Simulation summary

- At2 Ge1 in P-3m1: r2SCAN+rVV10 χ (monolayer) 3.76 eV, layer thickness z<sub>max</sub> − z<sub>min</sub> from atomic coordinates 3.63 angstrom, monolayer strain on release from the crystal 0.0 %, center-to-center distance between adjacent layers in the bulk 7.03 angstrom, closest interlayer contact distance 4.22 angstrom
- C<sub>14</sub>H<sub>10</sub>As<sub>4</sub> in P-1: TASK direction-averaged hole mass m<sub>h</sub> (harmonic mean) 0.743 m_e